Calculated properties

Task: estimate the r2SCAN result for IrAu4Zn5 (P4/mmm).
Answer: lightness in the CIE L*a*b* color space 85, CIELAB a* 6, CIELAB b* 4 and chroma C* 7

Task: estimate the r2SCAN result for Ba₂SrPt₂ (C2/m, #12).
Answer: lightness in the CIE L*a*b* color space 66, CIELAB a* -1, CIELAB b* -1 and chroma C* 1

Q: What does r2SCAN give for YPdPtAl (P63mc)?
A: The lightness in the CIE L*a*b* color space is 76, the CIELAB a* is 11, the CIELAB b* is 13 and the chroma C* is 16.

Task: estimate the r2SCAN result for GdCu₄Au (F-43m, #216).
Answer: lightness in the CIE L*a*b* color space 78, CIELAB a* -4, CIELAB b* -2 and chroma C* 4

Task: estimate the r2SCAN result for La2RhIr4B4 (Fmmm).
Answer: lightness in the CIE L*a*b* color space 75, CIELAB a* -1, CIELAB b* 4 and chroma C* 4

Task: estimate the r2SCAN result for CaPdSn₃ (I4mm, #107).
Answer: lightness in the CIE L*a*b* color space 82, CIELAB a* 0.00, CIELAB b* -2 and chroma C* 2

Task: estimate the r2SCAN result for ZrTi₄Ir₅ (P4/mmm, #123).
Answer: lightness in the CIE L*a*b* color space 80, CIELAB a* -1, CIELAB b* 2 and chroma C* 2

Q: What does r2SCAN give for TiRuIr6 (P4/mmm)?
A: The lightness in the CIE L*a*b* color space is 85, the CIELAB a* is -1, the CIELAB b* is -2 and the chroma C* is 3.

Task: estimate the r2SCAN result for Ta₅Mo₄Rh (P4/mmm, #123).
Answer: lightness in the CIE L*a*b* color space 80, CIELAB a* 2, CIELAB b* 5 and chroma C* 5

Q: What does r2SCAN give for CaNiAs (I4₁md, #109)?
A: The lightness in the CIE L*a*b* color space is 77, the CIELAB a* is 0.00, the CIELAB b* is 14 and the chroma C* is 14.

Task: estimate the r²SCAN+rVV10 result for Sn₆As₂Se₃S (C2/m, #12).
Answer: lightness in the CIE L*a*b* color space 86, CIELAB a* -3, CIELAB b* 0.00 and chroma C* 3

Q: What does r2SCAN give for Mg₄Pt₁₅Al (P4/mmm, #123)?
A: The lightness in the CIE L*a*b* color space is 84, the CIELAB a* is -3, the CIELAB b* is -1 and the chroma C* is 4.

Q: What does r2SCAN give for RhPtSb (F-43m, #216)?
A: The lightness in the CIE L*a*b* color space is 72, the CIELAB a* is 7, the CIELAB b* is 7 and the chroma C* is 10.

Task: estimate the r2SCAN result for Mg5In6Sn (Immm).
Answer: lightness in the CIE L*a*b* color space 94, CIELAB a* 0.00, CIELAB b* 0.00 and chroma C* 0.00

Q: What does r2SCAN give for Ni₆Zn₅Al (P2/m, #10)?
A: The lightness in the CIE L*a*b* color space is 80, the CIELAB a* is 1, the CIELAB b* is 14 and the chroma C* is 14.

Q: What does r2SCAN give for CaMg2Zn (P4/nmm)?
A: The lightness in the CIE L*a*b* color space is 93, the CIELAB a* is -2, the CIELAB b* is 4 and the chroma C* is 5.

Q: What does r2SCAN give for Pd₉Au₂Sn (P4/mmm, #123)?
A: The lightness in the CIE L*a*b* color space is 83, the CIELAB a* is 2, the CIELAB b* is 5 and the chroma C* is 6.

Task: estimate the r2SCAN result for FePd₄Au₃ (P4/mmm, #123).
Answer: lightness in the CIE L*a*b* color space 82, CIELAB a* 3, CIELAB b* 5 and chroma C* 6

Q: What does r2SCAN give for ZrPt₂Ag (I4/mmm, #139)?
A: The lightness in the CIE L*a*b* color space is 79, the CIELAB a* is -2, the CIELAB b* is -1 and the chroma C* is 2.

Q: What does r²SCAN+rVV10 give for Cs₂CaYbP₂ (P-4m2, #115)?
A: The lightness in the CIE L*a*b* color space is 54, the CIELAB a* is -1, the CIELAB b* is -9 and the chroma C* is 9.

Q: What does r²SCAN+rVV10 give for lanthanum monosulfide (P6₃/mmc, #194)?
A: The lightness in the CIE L*a*b* color space is 62, the CIELAB a* is 13, the CIELAB b* is 26 and the chroma C* is 29.

Task: estimate the r2SCAN result for Ir2Zn3 (C2/m).
Answer: lightness in the CIE L*a*b* color space 80, CIELAB a* 0.00, CIELAB b* 1 and chroma C* 1

Task: estimate the r2SCAN result for MgGa₅ (P-62m, #189).
Answer: lightness in the CIE L*a*b* color space 97, CIELAB a* 0.00, CIELAB b* 0.00 and chroma C* 0.00

Task: estimate the r2SCAN result for SrMg2Au (Cmcm).
Answer: lightness in the CIE L*a*b* color space 80, CIELAB a* 5, CIELAB b* -9 and chroma C* 10